- AsB₃GaN₃ (space group P3m1): HSE12s bulk modulus 237 GPa
- B₂Nb₄SSn (space group P6̄m2): DFT-PBEsol bulk modulus 181 GPa